Computed values

We ran DFT-PBEsol on Zr5Ti3Co2Ag6 [I4mm, #107] (remark: another spin order may be lower) and found that its magnetic moment is 1.67 μB/formula unit.
We ran DFT-PBE on MnPO4 [Cmcm, #63] and found that its net moment per formula unit is 4.00 μB.
We ran DFT-r2SCAN on CsK2MnF5 [P4/mbm, #127] (remark: another spin order may be lower) and found that its total moment μ_tot is 5.00 μB per formula unit.
When Ni2In-type Fe2Ge is calculated with PBEsol+SOC (remark: another spin order may be lower), the net magnetic moment is 3.43 μB/formula unit.